First-principles data

## CsCl-type RuTi
PET-OMAD-S (machine-learned potential) results
cell volume V: 28.20 Å³
number of formula units Z: 1

## Ba2AgAu4Bi3 (P-4m2)
r2SCAN meta-GGA results
cell volume V: 278.8 Å³
number of formula units Z: 1

## monoclinic InSiH₂Cl (P2₁/m, #11)
r2SCAN+rVV10 results
cell volume V (Z = 2): 213.5 Å³
volume per atom: 21.35 Å³

## triclinic lithium cerium tin chloride (Li₂CeSnCl₈) (P-1, #2)
r2SCAN+rVV10 results
cell volume V: 318.8 Å³
number of atoms in the cell: 12

## tetragonal CaTiPt₂In intermetallic (I-4m2, #119)
PET-MAD-S 1.6 (machine-learned potential) results
cell volume V (10 atoms): 207.5 Å³

## orthorhombic calcium magnesium sulfide (CaMgS₂) (Cmcm, #63)
r2SCAN meta-GGA results
cell volume V (Z = 4): 356.6 Å³

## cubic hafnium zirconium oxide (Hf₃ZrO₈) (Pm-3m, #221)
PBE+U results
cell volume V: 131.4 Å³
number of atoms in the cell: 12

## monoclinic OsHBr₆ (C2/m, #12)
r2SCAN+D3(BJ) results
cell volume V (Z = 2): 431.2 Å³

## trigonal potassium lanthanum telluride (KLa₂Te₃) (P-3m1, #164)
r2SCAN+rVV10 results
cell volume V (Z = 1): 219.5 Å³
volume per atom: 36.59 Å³

## MoTe2 (P21/m)
r2SCAN+rVV10 results
cell volume V: 313.6 Å³
number of atoms in the cell: 12

## tetragonal copper indium germanide (Cu₉In₂Ge) (P4/mmm, #123)
r2SCAN meta-GGA results
cell volume V (Z = 1): 159.8 Å³

## tetragonal indium sodium oxide (InNaO) (P4/mmm, #123)
GGA-PBE results
cell volume V (3 atoms): 52.71 Å³

## 2H-CuAlO2 (P63/mmc)
GGA-PBEsol results
cell volume V: 79.42 Å³
number of atoms in the cell: 8
volume per atom: 9.927 Å³

## triclinic C₁₇H₂₂B₁₀ (P-1, #2)
r2SCAN+D4 results
remark: doubtful: the cell isn't fully relaxed
cell volume V: 895.3 Å³
number of formula units Z: 2

## MgCd2Te3 (Imm2)
r2SCAN meta-GGA results
cell volume V (12 atoms): 416.0 Å³
volume per atom: 34.67 Å³

## hexagonal HoPdZn intermetallic (P-62m, #189)
r2SCAN meta-GGA results
cell volume V (9 atoms): 171.7 Å³

## monoclinic scandium gallium nitride (ScGaN₂) (Cm, #8)
PET-MAD-S 1.6 (machine-learned potential) results
cell volume V: 199.3 Å³
number of formula units Z: 4

## Mg8Ag6AlSn (I4/mmm)
GGA-PBEsol results
cell volume V (Z = 2): 594.7 Å³

## YCo2Ni2Sn (Cmmm)
r2SCAN meta-GGA results
cell volume V: 186.6 Å³
number of formula units Z: 2

## monoclinic scandium indium nitride (Sc₂InN₃) (C2/c, #15)
DFT-LDA results
cell volume V: 274.2 Å³
number of atoms in the cell: 24

## YCuOTe (P4/nmm)
HSE06 hybrid DFT results
cell volume V: 149.3 Å³
number of formula units Z: 2

## Ba2SiGeN4 (I-4)
GGA-PBEsol results
cell volume V: 237.4 Å³
number of atoms in the cell: 16

## Sc6OsCu5 (Immm)
r2SCAN meta-GGA results
cell volume V (24 atoms): 405.4 Å³
volume per atom: 16.89 Å³

## TiGaAl2 (I4/mmm)
r2SCAN meta-GGA results
cell volume V: 124.9 Å³
number of formula units Z: 2

## tetragonal zinc cadmium mercury selenide (Zn₂CdHgSe₄) (P-42m, #111)
GGA-PBE results
cell volume V: 214.1 Å³
number of atoms in the cell: 8

## monoclinic platinum iridium silicide (Pt₃Ir₅Si₈) (Cm, #8)
GGA-PBE results
cell volume V: 474.0 Å³
number of atoms in the cell: 32

## L12 AgPt₃
EAM (force field) results
cell volume V: 60.25 Å³
number of formula units Z: 1
volume per atom: 15.06 Å³

## orthorhombic Zr₂Co₂Ni intermetallic (Immm, #71)
GGA-PBEsol results
cell volume V: 145.9 Å³
number of atoms in the cell: 10

## Hf2TiMnAl3 (P6mm)
optB86b-vdW results
cell volume V (Z = 1): 115.9 Å³
volume per atom: 16.56 Å³

## gamma-AlTi
DFT-LDA results
cell volume V: 30.58 Å³
number of atoms in the cell: 2

## orthorhombic hafnium tantalum silicide (Hf₃Ta₃Si₄) (Amm2, #38)
PET-OMAD-S (machine-learned potential) results
cell volume V (20 atoms): 328.3 Å³

## ScGaO3 (P63/mmc)
r2SCAN meta-GGA results
cell volume V (10 atoms): 109.9 Å³